Simulation summary

[r²SCAN] Pd4AuSn intermetallic (space group C2/m), (100) surface, 8.4 Å thick layer: WF = 4.46 eV
[r2SCAN+rVV10] Immm K2PtS2(001) on P4/nmm BaHCl(001): interfacial work of separation = 0.23 J/m^2, minimum distance across the interface d_min = 3.12 Å, interface dipole barrier = -0.51 eV